First-principles data

* YAuO2 (R-3m): MACE-MPA-0 (machine-learned potential) volume of the conventional unit cell (hexagonal axes, Z = 3) 205.0 Å³
* Sn2ZnO3 (P4/nmm): LDA unit cell volume 197.8 Å³, number of atoms in the cell 12, volume per atom 16.48 Å³
* rhombohedral potassium hexafluorotantalate (R-3m): r2SCAN unit cell volume (hexagonal axes) 372.6 Å³, number of formula units Z 3, volume per atom 15.53 Å³
* Ba2FeWO6 double perovskite (Fm-3m): PBEsol unit cell volume (40 atoms) 521.6 Å³
* spinel ZnCr2Se4: r2SCAN unit cell volume (Z = 8) 1168 Å³
* rhombohedral Au4 P2 Sr1 (R-3m): PBEsol cell volume (hexagonal axes, Z = 3) 404.1 Å³
* orthorhombic Ba2 Bi2 Pb1 (Cmc21): LDA volume of the unit cell 766.8 Å³, number of atoms in the cell 20
* tetragonal Al8 Pd1 (I4/mmm): PBEsol conventional cell volume 282.7 Å³, number of atoms in the cell 18